First-principles data

Ca3In2P4 in Pnnm, no. 58 by r2SCAN => rms displacement along one axis at 298 K (Ca) 0.109 Å, rms displacement along one axis at 298 K (In) 0.091 Å, rms displacement along one axis at 298 K (P) 0.093 Å
Ca4GdO(BO3)3 in Cm, no. 8 by optB88-vdW => isotropic shear modulus 42.1 GPa, isotropic Young's modulus 111 GPa, isotropic Poisson's ratio 0.322, elastic constant C11 169 GPa, elastic constant C12 67.5 GPa, elastic constant C13 83.1 GPa
tetragonal Zn2TiO4, Pr substituting for Zn, Wyckoff site 4c, atomic coordinates 0.25, 0.25, 0.62 by r2SCAN with HSE06 band edges (remark: further charges may be stable) => zero phonon line (hole capture at charge 0) 3.67 eV, relaxation energy (hole capture at charge 0) 0.77 eV, mean phonon energy (hole capture at charge 0) 68 meV, lower bound on the Huang Rhys factor (hole capture at charge 0) 11.2, classical barrier to nonradiative capture (hole capture at charge 0) 2.73 eV, emission peak if radiative (hole capture at charge 0) 2.90 eV
inverse Heusler Fe2CoGa by B3LYP => lattice constant a 5.877 Å
Ti2FeAu in P4/mmm, no. 123 by r2SCAN => absorption of a small sphere in water (400 to 700 nm) 14 μm²/μm³, absorption of a small sphere in water (700 to 1350 nm) 6.2 μm²/μm³
KHTeOF4 in P2_1, no. 4 by r2SCAN => mean phonon frequency (K) 121 cm-1, mean phonon frequency (H) 1673 cm-1, mean phonon frequency (Te) 181 cm-1, mean phonon frequency (O) 463 cm-1, mean phonon frequency (F) 249 cm-1
NaCl-type GdTe, (100) slab, outermost layer GdTe, subsurface GdTe by r2SCAN+rVV10 => surface energy 0.63 J/m²
Sr2AuN in R-3m, no. 166 by PBEsol => shear modulus (Hill average) 25.21 GPa, Young's modulus (Hill average) 64.47 GPa, elastic constant C11 79.35 GPa, elastic constant C12 28.84 GPa, elastic constant C13 32.95 GPa